| Compound | Symmetry | System | Method | Result |
|---|---|---|---|---|
| CdGaTe$_2$I | Cm, No. 8 | - | r2SCAN+rVV10 | crystal density 5.47 g/cm^3; formation energy with respect to competing phases 34 meV per atom; cohesion energy 2.65 eV per atom |
| Au$_8$In$_2$Bi | P$\bar{1}$, No. 2 | - | DFT-r2SCAN | absolute value of eQV_zz/h at the bismuth nucleus 238 MHz; highest NQR transition frequency for Bi 36.5 MHz |
| TlIn2PaCl8 | P2/m | - | r2SCAN+rVV10 | energy above hull (E$_{hull}$) 80 meV per atom; cohesion energy 3.67 eV per atom; crystal density 4.05 g/cm^3; formation energy with SOC -1.579 eV per atom |
| Co$_4$Cu$_3$ | I4/mmm, No. 139 | -3% [100] uniaxial strain, lateral dimensions fixed | DFT-PBEsol | density of states N(E) averaged over approximately E$_F$ ± 0.2 eV 0.954 states/eV per atom; spin polarization near E$_F$ -61.77 %; maximum atom-resolved spin moment 1.497 Bohr magnetons; total energy per atom referenced to zero strain 10.80 meV per atom; σ$_{uniaxial}$ (tensile > 0) -10.97 GPa |